Computed values

With r²SCAN+rVV10, we obtain for rhombohedral Pb₂PoTe [R3̄m] a unit-cell volume (hexagonal axes) of 422.3 Å³, a number of atoms in the cell of 12 and a volume per atom of 35.19 Å³. With MACE-MPA-0 (machine-learned potential), we obtain for cubic SnPbO₃ [Pm3̄m] a unit-cell volume of 77.35 Å³ and a number of atoms in the cell of 5. Calculations on orthorhombic Ca₃SnO₄ [Pmc2₁] with DFT-r2SCAN yield a unit-cell volume (80 atoms) of 1214 Å³ and a volume per atom of 15.18 Å³. Calculations on orthorhombic Pb₃HfNb₂O₉ [Cmmm] with DFT-r2SCAN yield a volume of the unit cell of 407.3 Å³ and a number of atoms in the cell of 30. With r²SCAN+rVV10, we obtain for monoclinic SnSe₃ [C2] a unit-cell volume (Z = 24) of 2735 Å³. Calculations on La5P4Te [Immm] with r²SCAN+rVV10 yield a conventional cell volume of 575.8 Å³ and a number of formula units Z of 2. With DFT-r2SCAN, we obtain for orthorhombic Y₃Ni₄Ge₄ [Immm] a cell volume V (22 atoms) of 381.9 Å³. With DFT-r2SCAN, we obtain for 12R-Cs₂NaAlF₆ a conventional cell volume (hexagonal axes) of 979.8 Å³ and a number of atoms in the cell of 60. With DFT-r2SCAN, we obtain for triclinic W₂Os₂Al₁₁ [P1̄] a cell volume V (15 atoms) of 226.8 Å³. With DFT-r2SCAN, we obtain for orthorhombic K₂S₂O₇ [Imm2] a unit cell volume (Z = 2) of 358.2 Å³ and a volume per atom of 16.28 Å³. With DFT-PBEsol, we obtain for orthorhombic BaSrCdBr₆ [Imm2] a volume of the conventional unit cell of 576.9 Å³, a number of atoms in the cell of 18 and a volume per atom of 32.05 Å³. With DFT-PBEsol, we obtain for SrY4S5 [R-3m] a unit cell volume (hexagonal axes) of 640.3 Å³, a number of atoms in the cell of 30 and a volume per atom of 21.34 Å³. With DFT-r2SCAN, we obtain for hexagonal Hf₃Ni₂AuZn₃ [P6̄2m] a unit cell volume of 143.6 Å³ and a number of formula units Z of 1. Calculations on Cs2VCl4Br2 [I4/mmm] with MACE-MPA-0 (machine-learned potential) yield a unit-cell volume (Z = 2) of 632.8 Å³ and a volume per atom of 35.16 Å³. Calculations on hexagonal YbPdCd [P6̄2m] with DFT-r2SCAN yield a volume of the unit cell (9 atoms) of 194.3 Å³. With DFT-r2SCAN, we obtain for PtCuZn3 [C2/c] a conventional cell volume of 269.8 Å³ and a number of atoms in the cell of 20.